crystal  space group  case  method  remark  result
Rb2O2  Immm, No. 71  -  r²SCAN  -  Fröhlich polaron constant α of conduction electrons 3.44; electron-polaron binding energy Eb 129 meV; electron polaron effective mass 1.5 mₑ; Fröhlich electron-phonon coupling parameter for holes 6.91; average energy of the polar longitudinal-optic modes 36 meV
Zn3CuRh2  Cmmm, No. 65  -  r²SCAN  -  width of the hyperbolic region 0.00 eV; mean imaginary part of the interband dielectric function from 800 to 2500 nm 30
C14H8AgN5  C2/c  -  r2SCAN+rVV10  -  single-crystal elastic constant C46 1.7 GPa
GdPd2Ge  Pnma  -  r²SCAN  -  Pd–Ge nearest-neighbor distance 2.52 Å; Gd–Ge nearest-neighbor distance 3.03 Å
Rb2Cs4SbP  P-6m2, No. 187  -  N12  without LO-TO splitting  ω_max(Γ) 101 1/cm
Mg2CdZr  P4/mmm, No. 123  -  BEEF-vdW  -  lowest zone-center optical phonon frequency (negative if imaginary) 115.9 1/cm
CaIn3Ga  C2/m  -  r²SCAN  -  principal component of the electric field gradient at the calcium site 0.44 ×10²¹ V/m²; (Vxx − Vyy)/Vzz at the Ca site 0.18; Ca quadrupolar coupling constant CQ (absolute value) 0.437 MHz; Ca NQR frequency ν_NQR (highest line) 0.093 MHz; principal component of the electric field gradient at the gallium site 1.98 ×10²¹ V/m²; (Vxx − Vyy)/Vzz at the Ga site 0.87
In3RbBr4  Cmmm, No. 65  -  r2SCAN + SOC  -  hole-band spin splitting 0.00 meV; k-linear spin-splitting coefficient of the valence band 0.00 eV Å; conduction-band spin splitting 0.00 meV; CB spin-splitting coefficient α 0.00 eV Å
β-SiC  -  boron incorporated on the silicon sublattice (B(Si))  HSE06  shallow levels aren't counted  highest stable charge state q_max 0 e; lowest stable charge state -1 e
amorphous SnO2–In2O3–ZnO (51.5 mol% SnO2, 22.7 mol% In2O3, 25.8 mol% ZnO)  -  -  r2SCAN+rVV10  a learned potential made the glass  density 6.57 g/cm3
MgCa2S3  Immm, No. 71  -  PBEsol  -  volume per atom 20.7 Å³/atom
tetragonal ZrAl3(001) grown on cubic VN(100)  -  -  r2SCAN+rVV10  -  work of separation (WoS) 2.81 J m-2; shortest distance across the interface 2.05 Å; work function difference (film minus the substrate) 0.40 eV
U3Ba4O10  C2, No. 5  -  r2SCAN+U shifted to the HSE06 gap  -  computed absorption threshold measured from the band-gap energy 0.39 eV; direct-transition absorption onset at α = 10 × 10⁴ cm⁻¹ 5.66 eV; direct contribution to the absorption coefficient at 589 nm 1.1 per μm; theoretical maximum power conversion efficiency of a 0.5 μm thick solar cell from direct absorption 17.5 %
PtZn2O4  Cmmm, No. 65  -  PBEsol  -  Hill shear modulus 49.88 GPa; Young's modulus (Voigt–Reuss–Hill average) 132.1 GPa; Poisson's ratio from the Hill-averaged bulk and shear moduli 0.324; polycrystalline longitudinal elastic wave velocity vl 4.856 km/s; polycrystalline transverse sound velocity 2.476 km/s
AgMg2InSe4  I-42m  Ag on Mg's site, in the growth that favours it most  r2SCAN+rVV10 with HSE06 band edges  -  ΔEf(q = 0) with the Fermi energy at the VBM 0.66 eV; ΔEf(q = -1) with the Fermi energy at the VBM 1.60 eV
BiB2O4F  P3_2, No. 145  missing boron atom (V(B)), 3a position with (x, y, z) = (0.02, 0.4, 0.45)  r2SCAN with HSE06 band edges  further charges may be stable  ε(-1/-2) − Ev 2.08 eV; Ec − ε(-1/-2) 3.87 eV; ε(-2/-3) − Ev 2.15 eV; Ec − ε(-2/-3) 3.80 eV
NpScBa2O6  Fm-3m, No. 225  -  r2SCAN+U  -  computed minimum direct band gap 1.69 eV; computed band gap in the presence of spin-orbit coupling 1.47 eV
Al6CrMn  P4/mmm, No. 123  -  TASK  -  N(E) within ~0.2 eV of EF 0.355 states/eV per atom; spin polarisation of the electronic states near the Fermi level -18.13 %; maximum site-projected spin moment 2.975 Bohr magnetons
Fe6WV  P-6m2, No. 187  double counting: fixed, bands: r2scan, kelvin: 600  r2SCAN+DMFT at 600 K with a fixed double counting, paramagnetic  -  band gap of the paramagnetic state from DMFT 0.0 eV; largest long-lived local moment along one axis in paramagnetic DMFT 0.83 Bohr magnetons; maximum DMFT instantaneous local moment √⟨m_z²⟩ 1.96 Bohr magnetons
melilite-type CdSr2Ge2OS6  -  -  r2SCAN0  -  heat of formation -1.47 eV atom⁻¹
CoMoNb  Fddd, No. 70  -  r²SCAN  -  intraband plasma frequency 2.73 eV; Fermi velocity vF (rms) 1.92 ×10⁵ m/s; ρ·λ 14.0 ×10⁻¹⁶ Ω m²; minimum plasma energy ħω_p 2.14 eV; highest plasma frequency ωp in any direction 3.18 eV; figure of merit ρλ along the optimal transport axis 10.9 ×10⁻¹⁶ Ω m²
BiCsSeS  R3m, No. 160  -  r2SCAN+rVV10  -  Bi quadrupolar coupling constant CQ (absolute value) 16.8 MHz; Bi NQR frequency ν_NQR (highest line) 2.80 MHz; principal component of the electric field gradient at the selenium site -2.16 ×10²¹ V/m²; (Vxx − Vyy)/Vzz at the Se site 0.00; principal component of the electric field gradient at the sulfur site -2.19 ×10²¹ V/m²; (Vxx − Vyy)/Vzz at the S site 0.00
GaLiRbI3  P2_1/m, No. 11  -  r2SCAN+rVV10  -  Li quadrupolar coupling constant CQ (absolute value) 0.038 MHz; Li NQR frequency ν_NQR (highest line) 0.021 MHz; principal component of the electric field gradient at the gallium site -0.93 ×10²¹ V/m²; (Vxx − Vyy)/Vzz at the Ga site 0.34; Ga quadrupolar coupling constant CQ (absolute value) 3.85 MHz; Ga NQR frequency ν_NQR (highest line) 1.96 MHz
YLi2RbCl6  R-3, No. 148  at a pressure of 6 GPa  HSE06  -  computed band-gap energy 6.56 eV